First-principles data

- potassium iron selenide K2FeSe2 (space group Ibam, No. 72): GGA-PBEsol calculated band gap 0.3 eV
- Ti-Nb-Zn compound TiNbZn6 (space group P4/mmm, No. 123): r2SCAN meta-GGA calculated band gap 0.0 eV